With r2SCAN, we obtain for Ag2 F14 Zn1 Zr2 (space group C2/m) a magnitude of the Zn quadrupole coupling constant of 4.53 MHz and a position of the highest-frequency peak in the zinc NQR spectrum of 1.24 MHz.
Calculations on As1 C1 Zr2 (space group P6_3/mmc) with r2SCAN yield a density of electronic states at εF of 0.52 per eV per atom.
Calculations on Ag2 Br6 Li1 Pd1 (space group P1) with r2SCAN+rVV10 yield a me* of 1.90 m_0.
With LDA, we obtain for Ge1 Pb1 Pt5 (space group P4/mmm) a density of electronic states g(E) within roughly 0.2 eV on either side of the Fermi level of 0.138 states/eV per atom, a Hill shear modulus of 62.26 GPa, an E_Hill of 170.2 GPa, an elastic constant C11 of 278.0 GPa, an elastic constant C12 of 203.5 GPa and an elastic constant C13 of 167.5 GPa.
Calculations on Mg3 Se2 Te1 (010) (space group Cc) (top layer MgTeSe, then Mg, from the bulk band edges) with r2SCAN+rVV10 yield a CBM depth below vacuum of 3.40 eV.
Calculations on In3 O4 P1 (space group P6_3) with r2SCAN yield a ν of the strongest IR band of 973 cm-1, a maximum IR mode intensity of 2348 km/mol, an infrared intensity sum of 7259 km/mol and a highest polar longitudinal optical phonon frequency of 1011 cm-1.
Calculations on the Pt3Ge(112)/PtGe(001) interface with r2SCAN+rVV10 yield a separation work of 2.67 J m-2, a shortest film–substrate distance of 2.38 Å and a ΔΦ (Pt3Ge relative to PtGe) of 0.359 eV.
With r2SCAN+rVV10, we obtain for Bi12 Ca1 Ni4 (space group Im-3) a real permittivity ε′ at 633 nm of -7.8 and an imaginary permittivity ε″ at 633 nm of 25.